Q: What does DFT (r2SCAN) give for Sr3Ga4Ge4 (space group C2/m, no. 12)?
A: The unit cell volume (22 atoms) is 519.2 Å³.

Task: estimate the DFT (r2SCAN) result for K2BiFeO6 (space group Fm-3m, no. 225).
Answer: unit cell volume 508.4 Å³, number of atoms in the cell 40 and volume per atom 12.71 Å³

Q: What does DFT (r2SCAN) give for Pd8AuSb2 (space group C2/m, no. 12)?
A: The unit cell volume (22 atoms) is 361.9 Å³.

Q: What does DFT (r2SCAN) give for Y6Ir2Al (space group Immm, no. 71)?
A: The unit cell volume is 928.4 Å³ and the number of atoms in the cell is 36.

Q: What does r2SCAN+SOC give for BAl4As4Sb (space group I-4m2)?
A: The unit cell volume is 443.5 Å³, the number of formula units Z is 2 and the volume per atom is 22.17 Å³.

Q: What does r2SCAN+rVV10 give for Ag2HgGeTe2S2 (space group Fmm2, no. 42)?
A: The unit cell volume (32 atoms) is 866.6 Å³ and the volume per atom is 27.08 Å³.

Q: What does r2SCAN+D3(BJ)-ATM+SOC give for In4AlN5 (space group I-4m2, no. 119)?
A: The unit cell volume is 286.3 Å³ and the number of formula units Z is 2.

Task: estimate the PET-OMAD-S (machine-learned potential) result for anatase TiO2 (space group I41/amd, no. 141).
Answer: unit cell volume 135.6 Å³, number of atoms in the cell 12 and volume per atom 11.30 Å³

Task: estimate the DFT (r2SCAN) result for In7NSb6 (space group R3m, no. 160).
Answer: unit cell volume (hexagonal axes) 1360 Å³, number of formula units Z 3 and volume per atom 32.38 Å³

Q: What does DFT (r2SCAN) give for Ba3Ir4Sn4 (space group I-43m, no. 217)?
A: The unit cell volume is 561.0 Å³ and the number of atoms in the cell is 22.

Task: estimate the rev-vdW-DF2 result for Ba2MgS2Br2 (space group I4/mmm, no. 139).
Answer: unit cell volume (Z = 2) 418.7 Å³

Task: estimate the DFT-PBEsol result for In9GaPb2 (space group P4/mmm, no. 123).
Answer: unit cell volume 311.4 Å³ and number of formula units Z 1

Q: What does DFT (LDA) give for LaYInAl (space group F-43m, no. 216)?
A: The unit cell volume is 405.7 Å³, the number of formula units Z is 4 and the volume per atom is 25.36 Å³.

Q: What does DFT-PBEsol give for ordered GaSb0.25P0.75 (space group P63mc, no. 186)?
A: The unit cell volume is 351.2 Å³ and the number of atoms in the cell is 16.

Task: estimate the DFT-PBEsol result for CaLuSeS (space group R3m, no. 160).
Answer: unit cell volume (hexagonal axes) 258.4 Å³ and number of formula units Z 3

Task: estimate the DFT-PBE result for B20 CoSi.
Answer: unit cell volume (8 atoms) 86.91 Å³ and volume per atom 10.86 Å³

Q: What does BEEF-vdW give for BiScO2S (space group P4mm, no. 99)?
A: The unit cell volume is 91.67 Å³ and the number of atoms in the cell is 5.

Task: estimate the DFT (r2SCAN) result for MgZn4(Se2O4)(Se2O5)2(SeO3)2 (space group P1, no. 1).
Answer: unit cell volume 446.5 Å³ and number of atoms in the cell 33

Q: What does DFT-PBEsol give for YAuAgMg (space group F-43m, no. 216)?
A: The unit cell volume is 322.7 Å³ and the number of formula units Z is 4.

Q: What does AM05 give for LaTlSeTe (space group R3m)?
A: The unit cell volume (hexagonal axes, Z = 3) is 412.2 Å³.

Q: What does r2SCAN+rVV10 give for K2TeSe2 (space group Cmc21, no. 36)?
A: The unit cell volume is 626.0 Å³ and the number of atoms in the cell is 20.

Task: estimate the PET-OMat-S (machine-learned potential) result for Ti2GeSi3 (space group C2, no. 5).
Answer: unit cell volume 175.8 Å³ and number of formula units Z 2

Task: estimate the DFT (LDA) result for 3R-NbS2.
Answer: unit cell volume (hexagonal axes) 161.9 Å³ and number of atoms in the cell 9

Q: What does hybrid DFT (HSE06) give for CsK3Au2Bi2 (space group Pm)?
A: The unit cell volume is 308.5 Å³ and the number of formula units Z is 1.